First-principles data

## titanium manganese silicide TiMnSi (space group P-62m)
r²SCAN results
largest atomic moment: 3.07 μB
magnetisation: 0.67 T
size of the spin polarisation at Fermi level: 29 %
lead of parallel spins over the best other order: 40 meV per magnetic atom

## CoVMoO6 (space group P42nm)
r²SCAN+rVV10 results
largest atomic moment: 2.55 μB
magnetisation: 0.25 T
size of the spin polarisation at Fermi level: 100 %

## MnCl2 (space group Pnnm)
r²SCAN+U results
largest atomic moment: 4.49 μB
magnetisation: 0.00 T
lead of parallel spins over the best other order: -29 meV per magnetic atom

## intermetallic ScVRe (space group Cmcm)
r²SCAN results
largest atomic moment: 1.41 μB
magnetisation: 0.00 T
size of the spin polarisation at Fermi level: 0.0 %
lead of parallel spins over the best other order: -17 meV per magnetic atom